Calculated properties

DFT-r2SCAN predicts that Ag15InSn7TcSe8S16 (P1, no. 1) has a unit cell volume (48 atoms) of 1229 Å³ and a volume per atom of 25.61 Å³.
r2SCAN+U gives RbCr(PO4)2 (P-3, no. 147) a unit cell volume of 170.2 Å³ and a number of atoms in the cell of 12.
DFT-r2SCAN gives Na2Mg2SbP (P4mm) a conventional cell volume of 145.7 Å³ and a number of atoms in the cell of 6.
PET-OMAD-S (machine-learned potential) predicts that CaSnSe2 (P4/mmm) has a unit cell volume of 103.8 Å³ and a number of atoms in the cell of 4.
vdW-DF2 gives In2HfSiO7 (Cm) a unit cell volume (22 atoms) of 322.9 Å³ and a volume per atom of 14.68 Å³.
DFT-PBEsol predicts that Pb2Zn2STe3 (Pm, no. 6) has a unit-cell volume of 232.6 Å³, a number of formula units Z of 1 and a volume per atom of 29.08 Å³.
DFT-r2SCAN predicts that Zn3Cd5S8 (Pm) has a cell volume V of 369.3 Å³ and a number of atoms in the cell of 16.
DFT-r2SCAN gives ScHf2TaC4 (scandium hafnium tantalum carbide) (P2/m, no. 10) a volume of the conventional unit cell (Z = 1) of 96.40 Å³ and a volume per atom of 12.05 Å³.
r2SCAN+rVV10 predicts that Bi2Sn4Se7 (C2/m) has a cell volume (Z = 2) of 739.7 Å³.
DFT-PBEsol gives B4P3Sb (P3m1, no. 156) a conventional cell volume of 104.2 Å³, a number of formula units Z of 1 and a volume per atom of 13.02 Å³.
r2SCAN+rVV10 gives Sc3BSe6 (C2/m) a cell volume V (40 atoms) of 931.6 Å³.
GFN1-xTB (tight binding) predicts that the Re-Ru compound ReRu9 (P-6m2, no. 187) has a conventional cell volume of 142.5 Å³, a number of atoms in the cell of 10 and a volume per atom of 14.25 Å³.
rigid-ion Morse (force field) gives MgZnTi2O6 (magnesium zinc titanium oxide) (Cm, no. 8) (remark: doubtful: it relaxed to a cell whose proportions differ from the given one's by over 8%) a unit cell volume (20 atoms) of 227.9 Å³.
r2SCAN+rVV10 predicts that zinc-blende BeSe has a conventional cell volume (8 atoms) of 137.0 Å³ and a volume per atom of 17.13 Å³.
DFT-PBEsol predicts that Au2ZnSiSe2Te2 (C2, no. 5) has a unit cell volume (16 atoms) of 412.8 Å³.
DFT-r2SCAN gives AuZnSn2 (R3m) a unit cell volume (hexagonal axes) of 275.5 Å³ and a number of formula units Z of 3.
optB88-vdW predicts that Bi2O2Se (I4/mmm, no. 139) has a volume of the unit cell of 196.4 Å³ and a number of formula units Z of 2.
DFT-HSE06 gives SrCaMnSeO6 (I-4, no. 82) (remark: not the ground state) a cell volume V (Z = 2) of 227.6 Å³ and a volume per atom of 11.38 Å³.
DFT-PBEsol gives RuCoNiAl (F-43m) a unit-cell volume of 189.6 Å³ and a number of formula units Z of 4.
DFT-r2SCAN predicts that the Li-Y-Ag compound LiY2Ag (P4/mmm, no. 123) has a volume of the unit cell (4 atoms) of 99.32 Å³.
DFT-PBE predicts that the Ta-Sn compound Ta3Sn (Pm-3n, no. 223) has a unit cell volume (Z = 2) of 150.6 Å³.
DFT-PBE gives Cr2WMoN4 (P3m1) a cell volume V of 73.95 Å³ and a number of formula units Z of 1.
rigid-ion Morse (force field) gives cubic BaTiO3 (Pm-3m) a unit cell volume of 64.12 Å³ and a number of atoms in the cell of 5.
r2SCAN+rVV10 gives La5BiTe4 (lanthanum bismuth telluride) (I4/mmm, no. 139) a unit cell volume of 685.0 Å³ and a number of atoms in the cell of 20.
DFT-r2SCAN gives orthorhombic perovskite YInO3 a conventional cell volume (Z = 4) of 258.6 Å³.
vdW-DF2 predicts that PdCrO2 (R-3m) has a unit cell volume (hexagonal axes) of 146.8 Å³ and a number of atoms in the cell of 12.
DFT-HSE06 predicts that TiTa3Nb2Ge3 (R3) has a unit cell volume (hexagonal axes) of 483.1 Å³ and a number of atoms in the cell of 27.
DFT-r2SCAN gives TiVNb16 (C2/m) a conventional cell volume of 637.0 Å³ and a number of formula units Z of 2.
DFT-r2SCAN gives Ga2SSe2 (C2/m, no. 12) a unit cell volume of 442.3 Å³ and a number of atoms in the cell of 20.
DFT-PBEsol predicts that Sm2O3 (Ia-3) has a unit cell volume of 1284 Å³ and a number of formula units Z of 16.
PET-OMAD-S (machine-learned potential) predicts that NbZr3O8 (niobium zirconium oxide) (I4/mmm, no. 139) has a unit cell volume (24 atoms) of 255.3 Å³.
DFT-PBEsol gives SrMoO4 (strontium molybdenum oxide) (P21/m, no. 11) a unit cell volume (Z = 2) of 181.1 Å³ and a volume per atom of 15.09 Å³.